Calculated properties

## Cs<sub>2</sub>S (Pbca, No. 61)
DFT-r2SCAN results
cell volume: 1009 Å³
number of formula units Z: 8
volume per atom: 42.05 Å³

## Na2YBiSe4 (P2/m)
B3PW91 results
cell volume: 213.0 Å³
number of formula units Z: 1